Simulation summary

formula  symmetry  system  method  remark  result
Cu₂Mg₂Ca₃As₄  P3̄m1  -  DSH  -  computed VBM–CBM gap 1.05 eV
In₄NiMg  I4/mcm  (100) slab, no spin  DFT-r2SCAN  -  surface energy per unit area 0.64 J/m²
HfNiGa  P-62m  +2% uniaxial strain along [0001]  DFT-PBEsol  doubtful: the k-mesh, or the interpolation on it, may be too coarse  energy difference ΔE with respect to the unstrained lattice 2.437 meV/atom; σ (uniaxial, tension positive) 1.907 GPa
BiPd₂Mg  Fm3̄m  -  DFT-r2SCAN  -  interband contribution to ε2 at 0.5 eV 26; interband contribution to ε2 at 0.75 eV 60; interband contribution to ε2 at 1 eV 20; interband contribution to ε2 at 1.25 eV 14; interband contribution to ε2 at 1.5 eV 16; interband contribution to ε2 at 2 eV 21
SnSb3Te6  Cm  sheet, 2 layers  r2SCAN+SOC  -  work function φ 4.87 eV
AlLa₅Se₄  I4/m  -  r2SCAN+rVV10  -  interband contribution to ε2 at 0.5 eV 35; interband contribution to ε2 at 0.75 eV 19; interband contribution to ε2 at 1 eV 21; interband contribution to ε2 at 1.25 eV 15; interband contribution to ε2 at 1.5 eV 8.9; interband contribution to ε2 at 2 eV 7.1
AlY₃Si₅  I4₁md  -  DFT-PBEsol  -  magnetic moment per atom 0.00 μB per atom
fergusonite NbNdO₄  -  -  DFT-HSE06  4f moments left out  magnetic moment per atom 0.00 μB per atom
Zn₄Pt₂LaCa  Amm2  -  DFT-r2SCAN  -  electric field gradient (EFG) Vzz at calcium nuclei 2.95 ×10²¹ V/m²; calcium electric field gradient (EFG) asymmetry parameter 0.93; Ca quadrupolar coupling constant CQ (absolute value) 2.91 MHz; Ca NQR frequency ν_NQR (highest line) 0.566 MHz; electric field gradient (EFG) Vzz at lanthanum nuclei 6.64 ×10²¹ V/m²; lanthanum electric field gradient (EFG) asymmetry parameter 0.03
cubic TiW(111) [bcc (111)] on a paraelectric BaAl₂O₄(0001) substrate  -  -  r2SCAN+rVV10  -  d_min (film–substrate) 1.97 Å
Hf₅O₂N₅  C2/m  -  DFT-r2SCAN  -  elastic constant C46 3.4 GPa
In2AlPSb2  P1  -  DFT-r2SCAN  -  lattice constant a 4.391 Å; cell length b 6.202 Å; lattice constant c 7.556 Å; mass per unit volume 4.941 g/cm³; average nearest-neighbor distance ⟨dNN⟩ 2.543 Å; average bond length from Al to its 4 closest atoms 2.597 Å